With HSE06, on the structure from r2SCAN+rVV10, we obtain for BaBi₂O₄ [C2/m, No. 12] a high-frequency dielectric constant (HSE06) of 4.47.